Calculated properties

Calculations on monoclinic LaGa₄Am₃O₁₂ in Pm with r²SCAN yield a theoretical minimum direct band gap of 0.54 eV and a theoretical band-gap energy (incl. SOC) of 0.27 eV. With HSE, we obtain for monoclinic ZnVCl₄ in P2/m a theoretical minimum direct band gap of 3.91 eV.